Simulation summary

SiC₂N₄ in Pn3̄m, Cl_N, 1/16 substitution
functional: HSE06
remark: doubtful: two programs disagree under PBEsol
ΔV_atom/V_atom: 0.988 %

MgMo₂O₅ in Cmcm, Cl_O (next to 1 Mg and 3 Mo), 1/30 substitution
functional: r2SCAN
remark: doubtful: the cells may differ in a second way, such as a distortion that only some of them made, so their differences needn't come from the stated change
ΔV_atom/V_atom: 2.057 %